Computed values

compound & space group & method & computed band gap by G0W0 [eV] \\
\hline
monoclinic TiOF$_2$·2H$_2$O & P2$_1$ & G0W0@r2SCAN & 5.77 \\